{"compound": "YSc2GaN4", "space_group": "I4/mmm", "method": "PBEsol", "cell volume V (Z = 2) [Å³]": 186.8, "volume per atom [Å³]": 11.68}